Compound & Symmetry & System & experiment & Theory & Remark & Result \\
\hline
AlBa2GeP & P21/m, #11 & - & - & LDA & doubtful: it includes the strain energy of another functional's geometry & formation enthalpy -0.8 eV atom⁻¹ \\
Ru4Hf3Y & R-3m, #166 & - & - & r2SCAN & - & wavelength of the dip in R(λ) 450 nm; reflectivity at the dip wavelength 42 % \\
a-P0.7Lu0.3O2.2/GaN insulator-semiconductor interface & - & - & - & r²SCAN with hybrid band edges & a learned potential made the glass; this method failed a lab check: barrier for electrons & conduction-edge offset (barrier for electrons) 4.217 eV \\
SnCu2Ca & R-3m, #166 & - & - & r2SCAN & - & ρ0λ along c 38.93 10⁻¹⁶ Ω m² \\
IrSnCrO6 & P42nm, #102 & - & - & r²SCAN+U & - & nearest-neighbour Ir–O distance 1.94 Å; nearest-neighbour Cr–O distance 1.97 Å; nearest-neighbour Sn–O distance 2.04 Å \\
BaPd3Au2 & P6/mmm & - & - & r2SCAN & - & electric field gradient (EFG) Vzz at barium nuclei 9.95 ×10²¹ V/m²; barium electric field gradient (EFG) asymmetry parameter 0.00; absolute value of eQV_zz/h at the barium nucleus 56.8 MHz; highest ν_NQR(Ba) 28.4 MHz; electric field gradient (EFG) Vzz at palladium nuclei 7.12 ×10²¹ V/m²; palladium electric field gradient (EFG) asymmetry parameter 0.86 \\
Al3Pt4NiY2 & P-4m2, #115 & - & - & r2SCAN & - & calculated band gap with SOC 0.00 eV \\
SiGe & Imm2 & -2.4% biaxial strain in the (001) plane, other dimensions held & Si0.5Ge0.5 (alloy, amorphous): optical gap = 1.43 eV (film, hydrogenated a-Si,Ge:H, about 50 at.% Ge, magnetron sputtered, Tauc plot) & LDA & - & calculated band gap 0.0 eV \\